Compound, Symmetry, Method, Remark, Result
GeMg2O6Si, #146, rigid-ion Morse (force field), -, unit-cell volume (hexagonal axes) 287.4 Å³; number of formula units Z 3; volume per atom 9.581 Å³
C16H14Cu2I2N4S2, #14, r2SCAN+rVV10, -, volume of the conventional unit cell (Z = 2) 924.0 Å³
Ag5Pt4, #139, EAM (force field), -, unit-cell volume 280.9 Å³; number of formula units Z 2
O4SiZr, #14, PBE+D3(BJ)-ATM, -, unit cell volume 121.8 Å³; number of formula units Z 2
triclinic CuWO4, P-1, GGA-PBEsol, -, cell volume 133.1 Å³; number of atoms in the cell 12
MoZn3, #25, GGA-PBEsol, -, unit cell volume 57.05 Å³; number of formula units Z 1; volume per atom 14.26 Å³
AlI6LiNi, #146, r²SCAN, -, "volume of the unit cell (hexagonal axes, Z = 3) 902.9 Å³"
NbPtSi, #62, GGA-PBEsol, -, cell volume V 179.6 Å³; number of atoms in the cell 12
B-site ordered inverse spinel Fe2NiO4, #91, r²SCAN, -, volume of the conventional unit cell (Z = 4) 286.4 Å³
HfN2Zr, #59, MACE-MPA-0 (machine-learned potential), -, cell volume 95.52 Å³; number of formula units Z 2
K2SrIn, P4/mmm, mBEEF, -, unit-cell volume (Z = 1) 206.4 Å³; volume per atom 51.59 Å³
O11Ta4Tl2, #15, HSE, -, unit cell volume (68 atoms) 862.9 Å³
HfN4Sc3, #139, r²SCAN, -, unit-cell volume (16 atoms) 182.4 Å³; volume per atom 11.40 Å³
GaSb3Se3Te3, #6, LDA, -, unit cell volume (10 atoms) 271.4 Å³; volume per atom 27.14 Å³
Cd4PdY, #216, GGA-PBEsol, doubtful: two programs disagree under PBEsol, volume of the unit cell 491.9 Å³; number of formula units Z 4
MnO8Sn2Sr2, #12, r2SCAN+U, -, cell volume V (Z = 2) 363.7 Å³; volume per atom 13.99 Å³
monoclinic O3Tm2, -, HSE, -, cell volume (Z = 6) 387.9 Å³
RbKVSeO5F, P21/c, r²SCAN, -, volume of the unit cell 748.4 Å³; number of formula units Z 4
AlCuGa, #129, GGA-PBEsol, -, unit cell volume 93.83 Å³; number of formula units Z 2
InPS2Si, #18, r2SCAN+rVV10, -, unit cell volume (80 atoms) 2007 Å³
FeGaU, #189, r²SCAN, -, conventional cell volume (Z = 3) 154.3 Å³
BeNiU, #62, r²SCAN, -, cell volume (12 atoms) 180.4 Å³; volume per atom 15.03 Å³
Nb7Ru, #229, GFN1-xTB (tight binding), -, cell volume 289.1 Å³; number of formula units Z 2
CoFeNi2, #119, GGA-PBE, -, volume of the conventional unit cell (8 atoms) 88.63 Å³
cubic Br6Rb2Sn, -, revPBE, -, unit cell volume (36 atoms) 1507 Å³
Cd7SeTe6, R-3m, GGA-PBE, -, cell volume V (hexagonal axes) 1175 Å³; number of atoms in the cell 42
Cu6Se2Te, #15, r²SCAN, -, volume of the conventional unit cell 630.0 Å³; number of atoms in the cell 36
LaSn3V, #194, r²SCAN, -, unit cell volume 250.1 Å³; number of atoms in the cell 10
Al6P2As3Sb, P3m1, r²SCAN, -, cell volume V (12 atoms) 276.9 Å³; volume per atom 23.08 Å³
BaCu2Ni, #160, MACE-MPA-0 (machine-learned potential), -, volume of the conventional unit cell (hexagonal axes) 260.4 Å³; number of formula units Z 3
Au2CoMo2Te5, #11, r2SCAN+rVV10, -, unit cell volume 452.2 Å³; number of atoms in the cell 20; volume per atom 22.61 Å³
vacancy-ordered double perovskite Br6Cs2Te, #225, GGA-PBEsol, -, unit cell volume 1284 Å³; number of formula units Z 4; volume per atom 35.66 Å³